Calculated properties

r2SCAN+D3(BJ) gives SbPTeSe2 in Cm a mean distance from P to its 5 nearest neighbours of 2.791 Å.